AMSET, without screening, in r2SCAN with spin-orbit coupling predicts that pyrite-type CdSe2 (Pa-3) (temperature: 600, carriers: electrons, doping: 19) has an electron mobility at 600 K (AMSET) of 11 cm²/Vs, a Seebeck coefficient calculated with AMSET at 600 K and an electron concentration of 10¹⁹ cm⁻³ of -469 μV/K and a maximum n-type power factor at 600 K (AMSET) of 15.6 μW/(cm K²).